| formula | space group | system | functional | harmonic vibrational heat capacity at T = 298 K using a machine-learning force field (MLFF) [J/(mol K)] |
|---|---|---|---|---|
| Ca3MgGe3Si2O14 | P321 | - | a learned potential, harmonic, at constant volume, on a structure that the potential relaxed and DFT didn't | 398 |
| GdScReH6 | F-43m | element: H | a learned potential, harmonic, at constant volume, on a structure that the potential relaxed and DFT didn't | 118.8 |
| Zr2NCl2 | P-3m1 | - | a learned potential, harmonic, at constant volume, on a structure that the potential relaxed and DFT didn't | 106.5 |
| NaLuO2 | C2/m | - | a learned potential, harmonic, at constant volume, on a structure that the potential relaxed and DFT didn't | 82.8 |
| MgPd2Be | P4/mmm | element: Pd | a learned potential, harmonic, at constant volume, on a structure that the potential relaxed and DFT didn't | 88.8 |
| RbVCl6 | R-3 | element: Rb | a learned potential, harmonic, at constant volume, on a structure that the potential relaxed and DFT didn't | 186.4 |
| FeSbS | P21/c | element: Sb | a learned potential, harmonic, at constant volume, on a structure that the potential relaxed and DFT didn't | 65.4 |
| Cs2SiSb2 | Ibam | - | a learned potential, harmonic, at constant volume, on a structure that the potential relaxed and DFT didn't | 119.0 |
| SrCaTi2O6 | Pmc21 | - | a learned potential, harmonic, at constant volume, on a structure that the potential relaxed and DFT didn't | 194 |
| KBSe2 | C2/c | element: K | a learned potential, harmonic, at constant volume, on a structure that the potential relaxed and DFT didn't | 85.2 |
| La3Ag3As4 | R-3m | - | PET-MAD, harmonic, at constant volume, on a structure that the potential relaxed and DFT didn't | 243 |
| LiVH4 | P4/mmm | element: H | PET-OMat, harmonic, at constant volume, on a structure that the potential relaxed and DFT didn't | 61.8 |
| Sc7Zr3Si6 | P-62m | - | PET-MAD, harmonic, at constant volume, on a structure that the potential relaxed and DFT didn't | 365 |
| Ag2HgF4 | P43212 | - | a learned potential, harmonic, at constant volume, on a structure that the potential relaxed and DFT didn't | 161.7 |
| ScPtSi | P-62m | - | a learned potential, harmonic, at constant volume, on a structure that the potential relaxed and DFT didn't | 67.2 |
| lithium tungstate (Li2WO4) | C2/c | - | a learned potential, harmonic, at constant volume, on a structure that the potential relaxed and DFT didn't | 126.7 |
| ZrV2H4 | Fd-3m | element: H | a learned potential, harmonic, at constant volume, on a structure that the potential relaxed and DFT didn't | 77.0 |
| Ta3Co3Sb4 | I-43d | element: Sb | a learned potential, harmonic, at constant volume, on a structure that the potential relaxed and DFT didn't | 235 |
| CaCo4O5 | Pbcn | - | a learned potential, harmonic, at constant volume, on a structure that the potential relaxed and DFT didn't | 200 |
| CsBaAu4 | P6/mmm | element: Au | a learned potential, harmonic, at constant volume, on a structure that the potential relaxed and DFT didn't | 148.2 |
| Sr4GeW2O12 | R-3 | - | a learned potential, harmonic, at constant volume, on a structure that the potential relaxed and DFT didn't | 369 |
| PbBi2TeO6 | Cmc21 | - | a learned potential, harmonic, at constant volume, on a structure that the potential relaxed and DFT didn't | 209 |
| Ba2Pd | R-3m | - | a learned potential, harmonic, at constant volume, on a structure that the potential relaxed and DFT didn't | 74.1 |
| SnGeRu2Se2 | Pm | element: Sn | a learned potential, harmonic, at constant volume, on a structure that the potential relaxed and DFT didn't | 138.6 |